{"compound": "Zr2Ti2Ag", "space_group": "No. 65", "system": "1:1 superlattice", "method": "HSE06 hybrid DFT", "ΔE_f [eV per atom]": 0.05}
{"compound": "V4Fe5Al", "space_group": "No. 123", "system": "(110) facet, film 4.0 angstroms in thickness", "method": "PBEsol+DMFT", "largest long-lived d-shell local moment in the paramagnetic state [Bohr magnetons]": 0.802, "largest instantaneous d-electron local moment [Bohr magnetons]": 2.011, "m*/m_band": 1.684}
{"compound": "Li2CaSiO4", "space_group": "I-42m", "method": "HSE06 hybrid DFT", "calculated minimum direct energy gap [eV]": 7.70, "crystal density [g cm⁻³]": 2.95, "energy above the convex hull of competing phases [meV per atom]": -9}
{"compound": "CsNbB2O6", "space_group": "No. 31", "method": "r2SCAN meta-GGA", "frequency of the strongest IR mode [cm⁻¹]": 1319, "band strength A of the most intense IR absorption [km/mol]": 4311, "total IR intensity [km/mol]": 14545, "wavenumber of the highest-lying longitudinal polar phonon [cm⁻¹]": 1523}
{"compound": "inverse spinel MgIn2S4", "space_group": "No. 74", "method": "an optimally tuned hybrid (PBE-based)", "tuned amount of Fock exchange in the short range [%]": 30.4, "Wannier spread Ω of the orbital used for tuning [Å²]": 1.96}
{"compound": "TiNiAl2", "space_group": "No. 123", "system": "(110) facet, film 4.0 angstroms in thickness", "method": "HSE06 hybrid DFT", "workfunction [eV]": 4.34}
{"compound": "Ba4AuIn2", "space_group": "No. 139", "method": "r2SCAN meta-GGA", "plasma frequency [eV]": 2.54, "rms band velocity at the Fermi level [×10⁵ m/s]": 3.87, "electrical resistivity times electron MFP [×10⁻¹⁶ Ω m²]": 32.1, "lowest plasma frequency ω_p [eV]": 1.65, "maximum plasma energy ħω_p [eV]": 2.88, "ρ × λ (best axis) [×10⁻¹⁶ Ω m²]": 25.1}
{"compound": "V2Rh3Ir3", "space_group": "No. 47", "method": "r2SCAN meta-GGA", "absorptive part of the interband relative permittivity at 0.5 eV": 40, "absorptive part of the interband relative permittivity at 0.75 eV": 61, "absorptive part of the interband relative permittivity at 1 eV": 75, "absorptive part of the interband relative permittivity at 1.25 eV": 72, "absorptive part of the interband relative permittivity at 1.5 eV": 67, "absorptive part of the interband relative permittivity at 2 eV": 59}
{"compound": "In2Ga2PAs3", "space_group": "No. 156", "system": "+3.6% uniaxial deformation along [0001]", "method": "DFT (PBEsol)", "lowest q = 0 optical phonon frequency ν_opt (minus sign if imaginary) [cm⁻¹]": 38.87}
{"compound": "Ba3Ag2In", "space_group": "Cmmm", "method": "r2SCAN meta-GGA", "elastic constant C44 [GPa]": 14.9, "elastic constant C55 [GPa]": 16.2, "elastic constant C66 [GPa]": 11.7}
{"compound": "rhombohedral perovskite LaGaO3", "system": "Eu_La, 1 out of 8", "method": "r2SCAN meta-GGA", "net μ_spin per cell [Bohr magnetons]": 6}
{"compound": "Co3Pd", "space_group": "P4/mmm", "method": "DFT (PBEsol)", "a-axis lattice constant [Å]": 2.568, "c [Å]": 7.025}
{"compound": "AgAlSiSe4", "space_group": "No. 82", "system": "Se_Al", "method": "r²SCAN+rVV10 with HSE06 band edges", "remark": "further charges may be stable", "emission FWHM at 300 K for electron capture in charge state 0 [eV]": 0.34}
{"compound": "SrCa2Zn2Ga2", "space_group": "No. 166", "system": "(11-20) facet, film 4.5 angstroms in thickness", "method": "r2SCAN meta-GGA", "calculated electronic band gap [eV]": 0.00}
{"compound": "YScO3", "space_group": "No. 74", "method": "MACE-MPA-0 (machine-learned potential)", "lowest q = 0 optical phonon frequency ν_opt (minus sign if imaginary) [cm⁻¹]": -104.7}
{"compound": "KIO3", "space_group": "R3", "lab value": "KIO3 (P1): density 3930 kg/m³ (305 K), formation enthalpy -121.69 kcal/mol, or -1.0554 eV/atom (298 K)", "method": "r2SCAN meta-GGA", "energy above the convex hull [meV per atom]": 0.0, "E_coh per atom [eV per atom]": 3.12, "crystal density [g cm⁻³]": 4.00, "ΔH_f (incl. SOC) [eV per atom]": -0.982}
{"compound": "Ba2TmInSe5", "space_group": "No. 36", "method": "r²SCAN+rVV10", "elastic constant C44 [GPa]": 20.7, "elastic constant C55 [GPa]": 34.1, "elastic constant C66 [GPa]": 26.2}
{"compound": "shandite Rh3Sn2S2", "space_group": "R-3m", "method": "r2SCAN meta-GGA", "NN Rh–S separation [Å]": 2.30, "NN Rh–Sn separation [Å]": 2.76, "NN Sn–S separation [Å]": 2.82}
{"compound": "TlHgO", "space_group": "C2/m", "method": "r²SCAN+rVV10", "in-plane electron mass [mₑ]": 0.21, "electron DOS mass m_de [mₑ]": 0.48, "300 K effective density of conduction-band states N_C [cm⁻³]": 8.4e+18, "energy offset of the second conduction band from the first [eV]": 0.86, "valence-band hole effective mass [mₑ]": 0.85, "hole effective mass parallel to the layers [mₑ]": 0.67}
{"compound": "löllingite (FeAs2)", "method": "r²SCAN + spin-orbit coupling", "remark": "The undoped crystal's own electrons and holes change the coefficient by 10 μV/K or more up to 10¹⁹ per cm³ at 600 K and up to 10²⁰ at 900 K, and the second set's often at heavier doping and lower temperature too. Those values, of which some even have their sign reversed, hang on the gap, and on giving electrons and holes the same relaxation time. r2SCAN usually makes a gap too narrow. HSE06 gives these bands a gap of 1.29 eV", "c-axis electrical conductivity per relaxation time σ/τ of the undoped material at 300 K [×10¹⁸ per Ω m s]": 0.00043, "c-axis electrical conductivity per relaxation time σ/τ of the undoped material at 600 K [×10¹⁸ per Ω m s]": 0.16, "c-axis electrical conductivity per relaxation time σ/τ of the undoped material at 900 K [×10¹⁸ per Ω m s]": 1.5}
{"compound": "YMn2O5", "space_group": "Pbam", "system": "at 300 K", "method": "r²SCAN+U", "third-order force as a percentage of the second-order force for classical thermal displacements": 13, "percent 4-phonon contribution to τ⁻¹ of heat-carrying phonons": 3, "wave-like tunneling share of κ_L in percent": 4}
{"compound": "BaIn7", "space_group": "No. 123", "method": "r2SCAN meta-GGA", "absorption cross section per unit volume of a small sphere in water from 400 to 700 nm [μm²/μm³]": 11, "absorption cross section per unit volume of a small sphere in water from 700 to 1350 nm [μm²/μm³]": 3.8}
{"compound": "LaScMgGa", "space_group": "No. 216", "method": "r2SCAN meta-GGA", "lightness (L*)": 80, "a*": 1, "CIELAB b* (+ yellow, − blue)": 2, "colour coordinate C* (CIELAB)": 2}
{"compound": "SrPdCu4", "space_group": "No. 187", "system": "+1.5% isotropic strain within the (0001) plane", "method": "r2SCAN meta-GGA", "mean atomic volume [Å3/atom]": 16.5}
{"compound": "Ta5VRh2", "space_group": "No. 115", "method": "r2SCAN meta-GGA", "NN Ta–V separation [Å]": 2.52, "closest Ta–Ta contact distance [Å]": 2.55, "NN Ta–Rh separation [Å]": 2.81}
{"compound": "Ge4SeS3", "space_group": "No. 2", "system": "Se_i", "method": "HSE06 hybrid DFT", "remark": "further charges may be stable", "(+2/0) transition level above the valence band [eV]": 0.26, "(+2/0) transition level below the conduction band [eV]": 1.38, "(0/-2) transition level above the valence band [eV]": 1.06, "(0/-2) transition level below the conduction band [eV]": 0.58}
{"compound": "MgCd2PuO6", "space_group": "No. 146", "method": "r²SCAN+U", "Cd 4d electron count per atom (filled states)": 9.9, "barycentre of the filled part of the Cd 4d band referenced to the valence band edge E_v [eV]": -6.96, "Pu 6d electron count per atom (filled states)": 1.7, "barycentre of the filled part of the Pu 6d band referenced to the valence band edge E_v [eV]": -3.84, "Pu 5f electron count per atom (filled states)": 4.7, "barycentre of the filled part of the Pu 5f band referenced to the valence band edge E_v [eV]": -1.95}
{"compound": "Ti3Si5C8", "space_group": "No. 156", "method": "r2SCAN meta-GGA", "lowest q = 0 optical phonon frequency ν_opt (minus sign if imaginary) [cm⁻¹]": 56.10, "average lattice thermal conductivity at 300 K [W/(m·K)]": 96.89, "κ_lat ⊥ c at 300 K [W/(m·K)]": 128.0, "average lattice thermal conductivity of the isotopically pure crystal at 300 K [W/(m·K)]": 107.4}
{"compound": "KNa4Cu3Cl12", "space_group": "No. 204", "method": "r2SCAN meta-GGA", "Cl NQR frequency ν_NQR (highest line) [MHz]": 17.2}
{"compound": "Li3CmAs2", "space_group": "No. 164", "method": "r2SCAN meta-GGA", "position of the reflectivity dip [nm]": 460, "reflectivity at the dip wavelength [%]": 34}
{"compound": "Ti2VAl", "space_group": "No. 63", "system": "(111) facet", "method": "r2SCAN meta-GGA", "surface energy per unit area [J/m²]": 2.29}
{"compound": "Rh3CuB2", "space_group": "No. 12", "method": "r2SCAN meta-GGA", "absorption cross section per unit volume of a small sphere in water from 400 to 700 nm [μm²/μm³]": 16, "absorption cross section per unit volume of a small sphere in water from 700 to 1350 nm [μm²/μm³]": 5.0}